| formula | space group | case | theory | remark | result | measured |
|---|---|---|---|---|---|---|
| ScPt5Si | P4/mmm | - | r²SCAN | - | room-temperature resistivity 9.7 μΩ·cm | - |
| KPdH₂Cl₈ | P1̄ | - | HSE | - | calculated band gap 1.60 eV | - |
| YZn(110) deposited on AlInAs₂(100) [zincblende (110)] | - | - | r2SCAN+rVV10 with HSE06 band edges | this method failed a lab check: a barrier's change between two metals on one substrate | n-type Schottky barrier height 0.38 eV; p-type Schottky barrier height 1.02 eV | - |
| barium manganate(V) | R3̄m | (0001) surface plane, Ba-terminated, with 3 O beneath, from the bulk band edges | r2SCAN+U | - | surface electron affinity (EA) 1.48 eV | - |
| scheelite SrWO4 | I41/a | - | r²SCAN | - | heat capacity per unit mass at 300 K 0.345 J/(g K) | - |
| HgCdTe₂ | R3m | - | r2SCAN+rVV10 | - | conduction-band effective mass 0.03 m_0 | - |
| ZnCoCr₄O₈ | F4̄3m | temperature: 300, mass of: Cr, mass: 27.0 | Boltzmann equation in r2SCAN+U, with Cr's mass set to 27 | - | mean phonon Γ/ω at 300 K (r2SCAN+U BTE, atomic mass of one species altered) 0.60 %; relative coherence contribution to the lattice thermal conductivity at 300 K (BTE, r2SCAN+U, mass of one element modified) 2.00 %; τ_4ph⁻¹/τ_tot⁻¹ of heat-carrying modes (300 K, BTE, r²SCAN+U, modified mass for one element) 4.0 %; phonon mean free path at 50% cumulative lattice thermal conductivity at 300 K (BTE, r2SCAN+U, one element's mass changed) 190.4 nm | - |
| Rh₂VO₆ | P321 | - | r²SCAN | - | calculated E_g (insulating spin channel) 1.01 eV | - |
| NiCo2S4 | Fd-3m | - | r²SCAN | - | calculated band gap 0.00 eV | band gap = 0 eV (spinel, metallic, no gap) |
| Ag₃Mg₂SbO₆ | P3₁12 | - | r²SCAN | - | energy above hull (E_hull) 0.0 meV per atom; crystal binding energy relative to isolated atoms 4.25 eV per atom; ρ 6.32 g/cm3; ΔH_f (incl. SOC) -1.612 eV per atom | - |
| RhCo2Ni2Al5 | P4/mmm | - | PBEsol+SOC | - | net spin moment 0.00 Bohr magnetons per atom | - |
| TmMgSn | I4/mmm | hole carriers | HSE | - | maximum power factor per unit relaxation time (PF/τ) at 300 K 0.052 ×10¹⁰ W/(m K² s); maximum power factor per unit relaxation time (PF/τ) at 600 K 0.015 ×10¹⁰ W/(m K² s); maximum power factor per unit relaxation time (PF/τ) at 900 K 0.039 ×10¹⁰ W/(m K² s) | - |
| Mg₂Ti₃O₈ | P6₃mc | F replacing O (FO), site 6c at 0.16 0.84 0.27, in the growth that favours it most | r2SCAN with HSE06 band edges | further charges may be stable | defect formation energy ΔH_D,q (q = +1, E_F = E_V) -3.56 eV; defect formation energy ΔH_D,q (q = 0, E_F = E_V) 0.00 eV | - |
| SeO₂Cl₂ | Fdd2 | at 4 GPa | BLYP+D3(BJ) | doubtful: it relaxed to a cell whose proportions differ from the given one's by over 8% | mean atomic volume 18.5 Å3/atom | - |
| In₂TiF₈ | C2/m | - | r2SCAN+U+rVV10 | - | energy above hull (E_hull) 131 meV per atom; ρ 4.26 g/cm3 | - |
| arsenic(III) oxide | P2₁ | (105̄) surface plane, O-terminated, with AsO₂ beneath | r2SCAN+rVV10 | - | calculated E_g,surf 2.92 eV | - |